{"formula": "ZnHgSeS", "sg": "R3m, rhombohedral", "case": "electron transport", "xc": "r2SCAN + spin-orbit coupling", "remark": "The undoped crystal's own electrons and holes change the coefficient by 10 μV/K or more up to 10¹⁸ per cm³ at 900 K, and the second set's often at heavier doping and lower temperature too. Those values hang on the gap, and on giving electrons and holes the same relaxation time. r2SCAN usually makes a gap too narrow. HSE06 gives these bands a gap of 1.18 eV", "thermopower S with 1e+18 carriers/cm³ at 900 K [μV/K]": -285, "thermopower S with 1e+19 carriers/cm³ at 900 K [μV/K]": -157}
{"formula": "strontium scandium gallium oxide Sr2ScGaO5", "sg": "Ima2, orthorhombic", "case": "lithium-on-strontium substitution, growth conditions most conducive to defect formation", "xc": "r2SCAN with HSE06 band edges", "remark": "further charges may be stable", "E_form (E_F at midgap) [eV]": 0.72}
{"formula": "zinc iron tantalum oxide Zn2FeTaO6", "sg": "P2_1/m, monoclinic", "xc": "r2SCAN+U", "Zn 3d electron count per atom (filled states)": 9.9, "occupied Zn 3d band center relative to the valence band maximum [eV]": -4.78, "Fe 3d electron count per atom (filled states)": 5.6, "occupied Fe 3d band center relative to the valence band maximum [eV]": -5.66, "Ta 5d electron count per atom (filled states)": 2.4, "occupied Ta 5d band center relative to the valence band maximum [eV]": -4.33}
{"formula": "Ga2SiS", "sg": "I-42d", "xc": "DFT-r2SCAN", "electric field gradient V_zz at Ga [×10²¹ V/m²]": -16.1, "quadrupole asymmetry parameter for gallium": 0.42, "abs(C_Q) for Ga [MHz]": 66.7, "highest-frequency Ga NQR line [MHz]": 34.3, "electric field gradient V_zz at Si [×10²¹ V/m²]": -0.181, "quadrupole asymmetry parameter for silicon": 0.00}
{"formula": "LaAuGa5", "sg": "P4/mmm", "xc": "DFT-r2SCAN", "interband imaginary permittivity ε″ at 3 eV": 14, "interband imaginary permittivity ε″ at 5 eV": 6.5}
{"formula": "chromium niobium sulfide CrNbS5", "sg": "P2_1/m, monoclinic", "case": "at T = 600 K", "xc": "r2SCAN+rVV10", "remark": "metallic, and in good metals electrons carry most of the heat; the lattice part leaves out scattering by electrons, so may be too high", "a-axis lattice thermal conductivity of a single 100 nm grain [W/(m·K)]": 1.0, "κ_L ∥ b (within one 100 nm grain) [W/(m·K)]": 6.0, "c-axis lattice thermal conductivity of a single 100 nm grain [W/(m·K)]": 2.0}
{"formula": "Zn7In intermetallic", "sg": "Fm-3m, cubic", "xc": "DFT-r2SCAN", "400–700 nm absorption cross section per volume of a sphere in water in the small-particle limit [μm²/μm³]": 6.6, "700–1350 nm absorption cross section per volume of a sphere in water in the small-particle limit [μm²/μm³]": 0.22}
{"formula": "potassium silver hydride KAgH3", "sg": "I4/mmm, tetragonal", "xc": "vdW-DF2", "E_f [eV atom⁻¹]": -0.13}
{"formula": "NaYGeO4", "sg": "Pnma", "xc": "DFT-r2SCAN", "avg. Bader vol. (Na) [Å^3]": 8.3, "avg. Bader vol. (Y) [Å^3]": 12.9, "avg. Bader vol. (Ge) [Å^3]": 8.0, "avg. Bader vol. (O) [Å^3]": 16.9}
{"formula": "a-Sb0.5Se0.39P0.11", "xc": "r2SCAN with HSE06's shift", "remark": "a learned potential made the glass", "n(1550 nm)": 4.539}
{"formula": "titanium platinum gallium antimonide Ti2Pt2GaSb", "sg": "I-42d, tetragonal", "xc": "DFT-r2SCAN", "a-axis lattice constant [Å]": 6.087, "lattice parameter c [Å]": 12.15, "theoretical density [g/cm^3]": 9.995, "nearest-neighbor distance averaged over all atoms [Å]": 2.585}
{"formula": "Ru2PtAl3 intermetallic", "case": "thin film exposing the (101) face, ~11 Å slab cut parallel to {310} of the cubic parent structure, with Cu occupying the outermost Al sites", "xc": "DFT-r2SCAN", "D(E) averaged from about 0.2 eV below to about 0.2 eV above E_F [states/eV per atom]": 0.617}